Simulation summary

Al2CaGa4 (space group No. 139), at the lattice parameters of CaMg2Ga4 by PBEsol → density of states within about 0.2 eV of the Fermi energy 0.451 states/eV per atom
Ir2MoTi3 (space group No. 65), (001)-plane biaxial strain: -1% by HISS → density of states within about 0.2 eV of the Fermi energy 0.130 states/eV per atom, strain energy 5.310 meV per atom, half-trace of the in-plane stress tensor (compression negative) -5.736 GPa
Au3Li7 (space group C2/m), on the lattice of Au3Ag7 by r²SCAN → density of states within about 0.2 eV of the Fermi energy 0.352 states/eV per atom, G_VRH 11.05 GPa, VRH Young's modulus 27.97 GPa, Poisson's ratio (Hill) 0.265, polycrystalline longitudinal sound velocity 2.377 km s⁻¹, aggregate shear-wave velocity V_S 1.343 km s⁻¹
RuCu3 (space group Pmmm) by HISS → density of states within about 0.2 eV of the Fermi energy 0.370 states/eV per atom, average band velocity magnitude at E_F 6.800 10⁵ m/s